| compound | symmetry | functional | result |
|---|---|---|---|
| Cs2Se2 | Pbam, no. 55 | r2SCAN+rVV10 | unit cell volume 296.2 Å³; number of formula units Z 2 |
| RbHgAuS2 | Cmme, no. 67 | PBEsol | unit cell volume (20 atoms) 540.2 Å³ |